First-principles data

Within DFT (r2SCAN), Ga₄CdAs₄S in #160 (at a temperature of 300 K) is found to have a median group velocity of heat-carrying phonons along the direction of lowest thermal conductivity of 2.1 km s⁻¹ and a median relaxation time of heat-carrying phonons along the lowest-κ direction of 110 ps.